Simulation summary

When V4Au2C3 (P-6m2) is calculated with r2SCAN meta-GGA, the cell volume (18 atoms) is 204.8 Å³ and the volume per atom is 11.38 Å³.
We ran r2SCAN meta-GGA on Li3PaV2S6 (C2/m) and found that its cell volume is 421.7 Å³ and its number of atoms in the cell is 24.
When tetragonal Ga3AlN4 (#115) is calculated with PET-OMAD-S (machine-learned potential), the cell volume is 89.25 Å³, the number of formula units Z is 1 and the volume per atom is 11.16 Å³.
We ran r2SCAN+rVV10 on orthorhombic Sn4As2Se (#63) and found that its cell volume (28 atoms) is 714.8 Å³ and its volume per atom is 25.53 Å³.
When hexagonal LaZn2Ga3 (#191) is calculated with BLYP, the cell volume is 126.7 Å³, the number of atoms in the cell is 6 and the volume per atom is 21.12 Å³.
We ran r2SCAN meta-GGA on FeTi2(PO4)3 (R-3c) and found that its cell volume (hexagonal axes, 108 atoms) is 1318 Å³ and its volume per atom is 12.20 Å³.
When orthorhombic WCr2B3 (#63) is calculated with GGA-PBE, the cell volume is 218.5 Å³ and the number of formula units Z is 4.
We ran PET-OMat-S (machine-learned potential) on tetragonal Al5Sb3As2 (#119) and found that its cell volume (20 atoms) is 548.6 Å³ and its volume per atom is 27.43 Å³.
When C6H9N3S2 (P21) is calculated with r2SCAN+rVV10+SOC, the cell volume is 458.3 Å³ and the number of atoms in the cell is 40.
When rhombohedral In3Al5P6Sb2 (#160) is calculated with PET-MAD-S 1.6 (machine-learned potential), the cell volume (hexagonal axes, 48 atoms) is 1173 Å³.
We ran GGA-PBEsol on TaTcIrGa (P42/mmc) and found that its cell volume (Z = 2) is 118.0 Å³.
We ran MACE-MPA-0 (machine-learned potential) on hexagonal Lu2InGaO6 (#187) and found that its cell volume (10 atoms) is 130.7 Å³.
We ran MACE-MPA-0 (machine-learned potential) on orthorhombic NbMoCu2Al4 (#21) and found that its cell volume is 710.8 Å³, its number of formula units Z is 6 and its volume per atom is 14.81 Å³.
When rhombohedral Sc4ZrAu5 (#166) is calculated with r2SCAN meta-GGA, the cell volume (hexagonal axes, Z = 3) is 585.3 Å³.
We ran B3LYP on tetragonal CeB4 (#127) and found that its cell volume is 220.6 Å³, its number of formula units Z is 4 and its volume per atom is 11.03 Å³.
We ran rev-vdW-DF2 on Ta2MoTe6 (P-6m2) and found that its cell volume is 244.9 Å³ and its number of formula units Z is 1.